Computed values

1. Lu3SnC [Pm-3m]: DFT-r2SCAN states at Fermi level with spin-orbit coupling 0.41 per eV per atom
2. Ca2Ag3 [R-3m]: DFT-r2SCAN mean Bader basin volume (Ca) 15.8 Å³, mean Bader basin volume (Ag) 31.9 Å³
3. K3Ac2NpSe6 [C2/m]: r²SCAN+rVV10 field gradient Vzz (Ac) 10.7 ×10²¹ V/m², field gradient's asymmetry (Ac) 0.05
4. K2TeO3 [P-3], small electron polaron: DFT-r2SCAN trapping energy 0.63 eV, level below conduction band 1.70 eV, distortion energy 1.07 eV
5. Cs2In3 [I4/mmm]: r²SCAN + spin-orbit coupling (remark: The undoped crystal's own electrons and holes change the coefficient by 10 μV/K or more up to 10²⁰ per cm³ at 300 K, up to 10²⁰ at 600 K and up to 10²⁰ at 900 K, and the second set's often at heavier doping and lower temperature too. Those values, of which some even have their sign reversed, hang on the overlap, and on giving electrons and holes the same relaxation time. r2SCAN can close a real gap. HSE06 gives these bands a gap of 0.16 eV) undoped conductivity over relaxation time (300 K) 3.6 ×10¹⁸ per Ω m s, undoped conductivity over relaxation time (600 K) 6.9 ×10¹⁸ per Ω m s, undoped conductivity over relaxation time (900 K) 10 ×10¹⁸ per Ω m s
6. Ag3Zn [Fm-3m], on the lattice of Li3Zn: DFT-PBEsol mean distance to the nearest neighbour 2.743 Å, mean distance from the Ag site to its 8 nearest neighbours 2.743 Å
7. BaFeCr2O8 [P-1]: r²SCAN+U mean electron mass 16.00 m_e
8. Sb2Se3 [C2/m]: HSE06 + spin-orbit coupling undoped Seebeck coefficient (600 K) -299 μV/K, undoped Seebeck coefficient (900 K) -244 μV/K
9. TaFeIrZn [F-43m]: r²SCAN + spin-orbit coupling orbital moments (spins along a, Fe) 0.068 μB
10. Cr2S3 [P-31c]: DFT-r2SCAN electrons per atom (filled shells, Cr 3d) 4.7, band centre from the valence band top (filled shells, Cr 3d) -2.24 eV, electrons per atom (filled shells, S 3p) 4.7, band centre from the valence band top (filled shells, S 3p) -3.05 eV
11. BaSrGe [F-43m]: DFT (LDA) volume 37.6 Å³/atom
12. Ag(100) (Fm-3m)/Cu2CdGeTe4(001) (I-42m) interface: r²SCAN+rVV10 (remark: this method failed a lab check: work of separation) work of separation 1.02 J/m²
13. Zr3Se4 [C2/m]: PET-MAD-S 1.6 (machine-learned potential) lowest optical phonon at the zone centre (negative if imaginary) 70.78 cm⁻¹
14. orthorhombic BeSiN2 [Pna21]: DFT-r2SCAN mean linear thermal expansion at 300 K 3.5 ppm/K, mean linear thermal expansion from 300 to 1000 K 5.9 ppm/K, fully quasi harmonic thermal expansion at 300 K 3.6 ppm/K, mean Gruneisen parameter at 300 K 0.96, thermal pressure at 300 K 2.4 MPa/K, zero point swelling 1.06 % of volume
15. Ca3Ir4Ge4 [I-43m]: DFT-r2SCAN superconducting temperature at other mu star (0.10) 6.6 K, superconducting temperature at other mu star (0.16) 3.7 K
16. Zr5TiCo6 [C2/m]: DFT-r2SCAN largest spin moment within a sphere 1.23 μB